Simulation summary

r²SCAN+rVV10 with HSE06 band edges predicts that NiO(100) grown on SrHfO<sub>3</sub>(010) has an E<sub>v</sub>(NiO) - E<sub>v</sub>(SrHfO<sub>3</sub>) of 1.11 eV and an E<sub>c</sub>(NiO) - E<sub>c</sub>(SrHfO<sub>3</sub>) of 0.00 eV. r²SCAN predicts that La<sub>3</sub>Cu<sub>2</sub>Zn<sub>3</sub> in Cmcm has an elastic constant C<sub>44</sub> of 10.3 GPa, an elastic constant C<sub>55</sub> of 20.6 GPa and an elastic constant C<sub>66</sub> of 13.3 GPa. GGA-PBEsol gives Sr<sub>2</sub>NiCu in R3m a B<sub>0</sub> of 27 GPa. r²SCAN gives the (010) surface of CrB-type CaSi in Cmcm a surface energy γ of 0.6 J/m^2. r²SCAN gives Co<sub>2</sub>C in Pnnm (-1.5% equibiaxial strain in (001)) a min. optical phonon freq. at Γ (imag. as negative) of 152.8 cm^-1. r²SCAN+rVV10 predicts that NaAg2SbS4 in I-42m has a mean Bader basin volume V<sub>Bader</sub> of Na of 10.7 Å³, a mean Bader basin volume V<sub>Bader</sub> of Ag of 22.9 Å³, a mean Bader basin volume V<sub>Bader</sub> of Sb of 19.1 Å³ and a mean Bader basin volume V<sub>Bader</sub> of S of 30.7 Å³. r²SCAN gives a substitutionally disordered alloy of Mo<sub>x</sub>Ta<sub>1−x</sub>B (x = 0.233) in Cmcm a ΔE<sub>mix</sub> of 1.9 meV atom⁻¹, an interaction parameter of mixing Ω<sub>mix</sub> of 0.021 eV per shared site, a density of 12.97 g cm⁻³ and a unit-cell volume increase over the Vegard value of 0.0 %. r²SCAN+rVV10 predicts that K<sub>2</sub>TlYCl<sub>6</sub> in P2<sub>1</sub>/c has an EFG tensor eigenvalue V<sub>zz</sub> for K of 1.16 ×10²¹ V/m², an EFG asymmetry (K) of 0.74, an absolute value of eQV_zz/h at the potassium nucleus of 1.70 MHz, a position of the highest-frequency peak in the potassium NQR spectrum of 0.922 MHz, an EFG tensor eigenvalue V<sub>zz</sub> for Tl of -4.64 ×10²¹ V/m² and an EFG asymmetry (Tl) of 0.63. DFT-LDA gives Nb<sub>2</sub>AgC in P6<sub>3</sub>/mmc a volume per atom of 14 Å³/atom. r²SCAN+rVV10 predicts that Rb<sub>2</sub>TbErSe<sub>4</sub> in P2/m has an electron density-of-states effective mass of 1.2 m0, a N<sub>C</sub> (300 K) of 3.2e+19 per cm³, an energy of the next conduction band above the lowest one of 0.00 eV, a hole eff. mass of 0.70 m0, a valence-band density-of-states effective mass of 1.4 m0 and an effective density of states for holes at T = 300 K of 4.2e+19 per cm³. r²SCAN predicts that CaLa<sub>2</sub>Al<sub>9</sub> in R-3m has a free-carrier plasma energy without interband screening of 3.34 eV, a smallest eigenvalue of the unscreened plasma frequency tensor of 3.26 eV, a lowest plasmon excitation energy of 13.45 eV, a plasmonic FOM (−Re ε/Im ε) at 633 nm of 0.39, a solar absorptance of an opaque sample of 31 % and a visible light transmission (VLT) through a 10 nm film of 16 %. r²SCAN+DMFT at 600 K with a fixed double counting, paramagnetic gives ScZrTiFe6 in I-4m2 (double counting: fixed, bands: r2scan, kelvin: 600) a band gap of the paramagnetic state from DMFT of 0.0 eV, a maximum single-axis long-lived local moment of the paramagnetic phase from DMFT of 0.83 μ_B and a largest instantaneous local magnetic moment along one axis from DMFT of 1.98 μ_B. r²SCAN predicts that Sc<sub>2</sub>Au<sub>3</sub>Zn in P-3m1 has a L* of 75, a CIELAB a* of 8, a CIELAB b* of 9 and a chroma C* of 12. GGA-PBEsol gives Cr<sub>3</sub>Si in Fm-3m (uniaxial strain ε = +1.6% along [001]) a mean density of states in a window of roughly ±0.2 eV centred on E<sub>F</sub> of 0.852 states/eV per atom, an average band velocity magnitude at E<sub>F</sub> of 2.931 10⁵ m/s, an electron spin polarization in an energy window around E<sub>F</sub> of -2.46 %, a maximum spin magnetic moment on a single atom of 0.629 μ_B, an E(ε) − E(0) of 1.363 meV atom⁻¹ and a uniaxial tensile stress (negative in compression) of 2.257 GPa. r²SCAN predicts that K<sub>3</sub>NaRh<sub>2</sub>O<sub>6</sub> in C2/m has a mean Bader basin volume V<sub>Bader</sub> of K of 16.4 Å³, a mean Bader basin volume V<sub>Bader</sub> of Na of 7.3 Å³, a mean Bader basin volume V<sub>Bader</sub> of Rh of 11.8 Å³ and a mean Bader basin volume V<sub>Bader</sub> of O of 12.7 Å³. r²SCAN predicts that La<sub>4</sub>PdGa<sub>3</sub> in Pmm2 (remark: metallic, and in good metals electrons carry most of the heat) has a ratio of bulk to shear moduli (K/G) of 3.03, a longitudinal sound velocity of 3.41 km s⁻¹, a transverse sound velocity of 1.63 km s⁻¹, a Debye sound velocity v<sub>D</sub> of 1.84 km s⁻¹, a Debye temperature (Θ<sub>D</sub>) of 182 K and a glass limit of κ<sub>lat</sub> of 0.41 W/m·K.